Q: What does r²SCAN+rVV10 give for NaPdNpSe₃ (P2₁/m, monoclinic)?
A: The calculated energy gap including spin-orbit interaction is 0.00 eV.